{"compound": "Nb4MnPt5", "space_group": "P4/mmm, No. 123", "method": "r²SCAN", "plasma frequency [eV]": 4.85, "rms Fermi velocity [×10⁵ m/s]": 5.93, "resistivity times mean free path [×10⁻¹⁶ Ω m²]": 13.7, "lowest plasma frequency [eV]": 2.77, "highest plasma frequency [eV]": 5.61, "resistivity times mean free path along best axis [×10⁻¹⁶ Ω m²]": 10.6}
{"compound": "Sc4SeS3", "space_group": "Cmmm, No. 65", "method": "r²SCAN", "resistivity rise at 300 K [% per K]": 0.37, "resistivity at 77 K [μΩ cm]": 6.3, "resistivity of 8nm wire along best of three axes at 300 K [μΩ cm]": 46, "current weighted mean free path at 300 K [nm]": 3.8, "Drude lifetime at 300 K [fs]": 7.0, "electronic thermal conductivity by Wiedemann Franz at 300 K [W/(m K)]": 17}
{"compound": "LaRh2(111)/Ga4GeO8(20-1) stack", "method": "r2SCAN+rVV10", "shortest distance across [Å]": 2.17, "interface dipole [eV]": -3.07}
{"compound": "S-Ge glass (49 at.% Ge, balance S)", "method": "r2SCAN+rVV10", "remark": "a learned potential made the glass; this method failed its lab check; its conductivities tend to be low", "Allen-Feldman thermal conductivity (100 K) [W/(m K)]": 0.219, "Allen-Feldman thermal conductivity (150 K) [W/(m K)]": 0.246, "Allen-Feldman thermal conductivity (200 K) [W/(m K)]": 0.259, "Allen-Feldman thermal conductivity (250 K) [W/(m K)]": 0.266, "Allen-Feldman thermal conductivity (400 K) [W/(m K)]": 0.275, "Allen-Feldman thermal conductivity (500 K) [W/(m K)]": 0.278}
{"compound": "K2Sb2STe2Se", "space_group": "P1, No. 1", "method": "r²SCAN", "electron effective mass [electron masses]": 0.40}
{"compound": "BaIr2As2", "space_group": "I4/mmm", "system": "(100) surface, 4.0 Å film", "method": "r²SCAN", "density of states within about 0.2 eV of the Fermi level [states/eV per atom]": 0.866}
{"compound": "Cu2ZnO4", "space_group": "I41/amd", "method": "r²SCAN", "electron density of states mass [m_e]": 6.7, "effective density of conduction states at 300 K [per cm³]": 4.4e+20, "distance to the next conduction band [eV]": 0.00, "hole mass [m_e]": 3.2, "hole density of states mass [m_e]": 9.4, "effective density of valence states at 300 K [per cm³]": 7.2e+20}
{"compound": "BaYPd4In2", "space_group": "P-6m2", "method": "r²SCAN", "electrons per atom (filled shells, Ba 5p)": 6.0, "band centre from the Fermi level (filled shells, Ba 5p) [eV]": -13.79, "electrons per atom (filled shells, Y 4d)": 1.9, "band centre from the Fermi level (filled shells, Y 4d) [eV]": -2.67, "electrons per atom (filled shells, Pd 4d)": 9.4, "band centre from the Fermi level (filled shells, Pd 4d) [eV]": -3.04}
{"compound": "Nb13Rh3", "space_group": "Amm2, No. 38", "method": "r²SCAN", "interband ε2 (0.5 eV)": 139, "interband ε2 (0.75 eV)": 92, "interband ε2 (1 eV)": 68, "interband ε2 (1.25 eV)": 53, "interband ε2 (1.5 eV)": 41, "interband ε2 (2 eV)": 31}
{"compound": "HfGe2O6", "space_group": "C2/c", "system": "O vacancy, site 8f at 0.13 0.49 0.95, in the growth that favours it most", "method": "r2SCAN with HSE06 band edges", "formation energy with Fermi level at valence band top (charge +2) [eV]": -5.28, "formation energy with Fermi level at valence band top (charge 0) [eV]": 0.47, "formation energy with Fermi level at valence band top (charge -1) [eV]": 5.39, "formation energy with Fermi level at valence band top (charge -2) [eV]": 10.40}
{"compound": "LaPt4Zn", "space_group": "P-6m2, No. 187", "method": "r²SCAN", "remark": "metallic, and in good metals electrons carry most of the heat", "bulk over shear modulus": 3.35, "longitudinal sound speed [km/s]": 4.04, "transverse sound speed [km/s]": 1.87, "mean sound speed [km/s]": 2.10, "Debye temperature [K]": 237, "minimum lattice thermal conductivity [W/(m K)]": 0.62}
{"compound": "PbMnI4", "space_group": "C2/m, No. 12", "method": "r2SCAN+U+rVV10", "electron mass within layers [m_e]": 0.39, "electron density of states mass [m_e]": 1.4, "effective density of conduction states at 300 K [per cm³]": 4.3e+19, "distance to the next conduction band of its spin [eV]": 0.02, "hole mass [m_e]": 0.84, "hole mass within layers [m_e]": 0.71}
{"compound": "Se2Cl", "space_group": "C2/m, No. 12", "method": "LDA", "lowest optical phonon at the zone centre (negative if imaginary) [cm⁻¹]": 49.04}
{"compound": "IrSiSe", "space_group": "P21/c, No. 14", "system": "(010) surface, Si-terminated, with Se beneath", "method": "r²SCAN", "outer atoms move out from slab middle (Si) [Å]": -0.05}
{"compound": "Zn4SSeTe2", "space_group": "Amm2, No. 38", "method": "r²SCAN", "lattice constant a [Å]": 4.129, "lattice constant b [Å]": 8.256, "lattice constant c [Å]": 11.60, "density [g/cm³]": 5.273, "mean distance to the nearest neighbour [Å]": 2.463}
{"compound": "PdPTe", "space_group": "Pbcn", "method": "r2SCAN+rVV10", "energy above hull [meV/atom]": 87, "cohesive energy [eV/atom]": 3.83, "density [g/cm³]": 6.61, "formation energy with spin-orbit coupling [eV/atom]": -0.328}